Computed values

LDA run on RaSb2O6(10-11) surface (P-31m), 11.0 Å film (remark: doubtful: it includes the strain energy of another functional's geometry) finished: surface energy γ = 0.9 J m⁻²